Computed values

1. La3Co7Ni2 in R-3m: r²SCAN occupation n_3d per Ni atom 8.9, mean energy of the filled nickel 3d states measured from the Fermi level -1.67 eV
2. Y₄Ni₃FeO₁₂ in P1̄, #2: r2SCAN+U average net Bader charge per Y atom 2.25 e, average net Bader charge per Ni atom 1.41 e, average net Bader charge per Fe atom 1.93 e, average net Bader charge per O atom -1.26 e